HgCdMgTe3 (Cm), (010) face, 4.6 Å film
functional: HSE06
surface energy: 0.19 J/m²

ZrSb (Cmcm), (010) surface, 15.6 Å film
functional: HSE06
remark: doubtful: it includes the strain energy of another functional's geometry
surface energy: 0.98 J/m²

Sc6SbAs3S2 (C2/m)
functional: r2SCAN
elastic constant (C11): 190 GPa
elastic constant (C12): 35.0 GPa
elastic constant (C13): 38.9 GPa
elastic constant (C22): 164 GPa
elastic constant (C23): 68.1 GPa
elastic constant (C33): 161 GPa

CuZn2AlS4 (I-42m), at 600 K
functional: r2SCAN
median free path (heat carriers): 120 nm
median speed (heat carriers): 3.0 km/s
median lifetime (heat carriers): 34 ps

WO3 (P21/c)
functional: r2SCAN
strongest infrared line: 626 cm-1
strongest infrared line's intensity: 2169 km/mol
total infrared intensity: 9126 km/mol
highest polar longitudinal frequency: 1039 cm-1

Zr2Sc3Y (Cmcm)
functional: r2SCAN
nearest neighbours (Sc–Zr): 3.16 Å
nearest neighbours (Sc–Sc): 3.19 Å
nearest neighbours (Y–Y): 3.33 Å

Sc8Ge3Te4Se (R-3m)
functional: r2SCAN
states at Fermi level with spin-orbit coupling: 0.32 per eV per atom

ZnCuCsSe2 (Cmme)
functional: r2SCAN+rVV10
field gradient Vzz (Cs): -1.81 ×10²¹ V/m²
field gradient's asymmetry (Cs): 0.40
quadrupole coupling size (Cs): 0.150 MHz
highest NQR line (Cs): 0.032 MHz
field gradient Vzz (Cu): -9.82 ×10²¹ V/m²
field gradient's asymmetry (Cu): 0.31